Calculated properties

Ti2O3 (space group C2/c, monoclinic), bands: r2scan, kelvin: 600 / r2SCAN+DMFT on the frontier bands at 600 K, paramagnetic / paramagnetic bandgap Eg from DMFT in the frontier-band subspace 0.00 eV; vs experiment: Ti2O3 (phase not stated): band gap 0.2 eV (semiconducting phase below 390 K)